Simulation summary

Task: estimate the r2SCAN result for tetragonal NbAl$_5$ in P4/nmm.
Answer: unit cell volume 191.2 Å³ and number of formula units Z 2

Q: What does r2SCAN+rVV10 give for trigonal K$_2$AgHgAsSe in P$\bar{3}$m1?
A: The unit cell volume is 332.2 Å³ and the number of formula units Z is 2.

Task: estimate the r2SCAN result for monoclinic Ag$_2$Au$_2$Zn$_7$ in C2/m.
Answer: volume of the conventional unit cell 333.3 Å³ and number of formula units Z 2

Task: estimate the revTPSS result for L12 ScPt$_3$ in Pm$\bar{3}$m.
Answer: unit cell volume (4 atoms) 61.84 Å³ and volume per atom 15.46 Å³

Q: What does PBE give for tetragonal GdBi$_2$O$_4$Br in P4/mmm?
A: The volume of the conventional unit cell is 145.8 Å³, the number of formula units Z is 1 and the volume per atom is 18.22 Å³.

Q: What does PET-OMat-S (machine-learned potential) give for tetragonal In$_2$CuO$_4$ in I4/mmm?
A: The cell volume is 167.1 Å³ and the number of atoms in the cell is 14.

Task: estimate the PBEsol result for tetragonal LiYF$_4$ in P4/mmm.
Answer: cell volume V 71.76 Å³ and number of atoms in the cell 6

Task: estimate the SevenNet-0 (machine-learned potential) result for tetragonal InYAl$_2$N$_4$ in P$\bar{4}$2m.
Answer: volume of the unit cell 110.3 Å³ and number of formula units Z 1

Task: estimate the MS2 result for roaldite (Fe$_4$N).
Answer: cell volume 54.10 Å³ and number of atoms in the cell 5

Task: estimate the r2SCAN result for tetragonal VGe$_2$ in I4/mmm.
Answer: volume of the conventional unit cell 86.86 Å³, number of formula units Z 2 and volume per atom 14.48 Å³

Task: estimate the MACE-MPA-0 (machine-learned potential) result for tetragonal LuFeBC in P4mm.
Answer: cell volume V (8 atoms) 93.32 Å³

Q: What does PET-OMat-S (machine-learned potential) give for monoclinic La$_4$LuZr$_3$Bi$_2$Sb$_2$ in C2?
A: The unit cell volume is 704.6 Å³ and the number of formula units Z is 2.

Q: What does optB88-vdW give for TiAl3 in Cmmm?
A: The unit cell volume (8 atoms) is 130.1 Å³.

Q: What does PET-OMAD-S (machine-learned potential) give for tetragonal LiCd$_2$InTe$_4$ in I$\bar{4}$2m?
A: The unit cell volume is 532.7 Å³, the number of atoms in the cell is 16 and the volume per atom is 33.29 Å³.

Task: estimate the MACE-MPA-0 (machine-learned potential) result for hexagonal Li$_3$Sb.
Answer: unit cell volume (Z = 2) 157.0 Å³

Q: What does PBEsol give for orthorhombic NbMo$_5$W$_3$ in Imm2?
A: The cell volume (Z = 2) is 281.2 Å³.

Q: What does rigid-ion Morse (force field) give for GeSnO4 in P63mc?
A: The cell volume is 296.1 Å³, the number of atoms in the cell is 12 and the volume per atom is 24.67 Å³.

Task: estimate the PBEsol result for tetragonal Zr$_4$Ti$_4$CdAg$_3$ in I4mm.
Answer: volume of the conventional unit cell 449.9 Å³ and number of atoms in the cell 24

Q: What does HISS give for trigonal Sc$_2$ZrTiIn$_2$ in P$\bar{3}$m1?
A: The unit cell volume is 130.9 Å³ and the number of formula units Z is 1.

Task: estimate the AM05 result for trigonal SrPb$_2$Te$_3$ in P$\bar{3}$m1.
Answer: volume of the unit cell 210.4 Å³, number of formula units Z 1 and volume per atom 35.06 Å³

Q: What does r2SCAN+rVV10 give for monoclinic MgHgAuAlO$_4$ in P2/m?
A: The cell volume V is 94.40 Å³ and the number of formula units Z is 1.

Q: What does CAM-B3LYP give for rhombohedral AuCoS$_2$ in R$\bar{3}$m?
A: The volume of the conventional unit cell (hexagonal axes, 12 atoms) is 205.3 Å³ and the volume per atom is 17.10 Å³.

Q: What does r2SCAN+rVV10 give for trigonal CoSb$_2$Te$_5$ in P3?
A: The volume of the conventional unit cell is 1909 Å³ and the number of atoms in the cell is 64.

Q: What does r2SCAN give for L21 UAu$_2$In?
A: The unit cell volume (16 atoms) is 350.9 Å³ and the volume per atom is 21.93 Å³.

Task: estimate the PBEsol result for orthorhombic Cs$_4$Cu$_2$PSb in Amm2.
Answer: unit-cell volume 556.2 Å³ and number of atoms in the cell 16

Q: What does r2SCAN give for Ti2Ge3Se in Cmcm?
A: The unit cell volume (Z = 4) is 398.2 Å³ and the volume per atom is 16.59 Å³.

Q: What does r2SCAN+U give for triclinic Li$_{15}$CuNi$_4$(PO$_4$)$_8$ in P1?
A: The volume of the unit cell is 648.0 Å³ and the number of formula units Z is 1.

Task: estimate the PBEsol result for Fe4Pt5Ni7 in P-4m2.
Answer: cell volume V (16 atoms) 196.3 Å³

Q: What does r2SCAN give for trigonal Ti$_6$Pb$_2$O in P$\bar{3}$m1?
A: The volume of the conventional unit cell (9 atoms) is 149.5 Å³ and the volume per atom is 16.61 Å³.

Task: estimate the MACE-MPA-0 (machine-learned potential) result for CdCo3Ge2 in P6/mmm.
Answer: volume of the unit cell 89.39 Å³ and number of atoms in the cell 6

Q: What does SevenNet-0 (machine-learned potential) give for monoclinic YInGa$_6$N$_8$ in C2/m?
A: The cell volume V (32 atoms) is 354.4 Å³ and the volume per atom is 11.07 Å³.

Task: estimate the HSE06 result for orthorhombic YMgTa$_2$N$_5$ in Cmcm.
Answer: unit-cell volume (Z = 4) 411.5 Å³